Calculations on the Mg-Pd-Au compound Mg10Pd9Au2 [I4/mmm, #139] (face: (0 0 1), rich: Mg) with r2SCAN yield an E_surf of the most favourable (001) termination at the Mg-rich extreme of 1.02 J m⁻².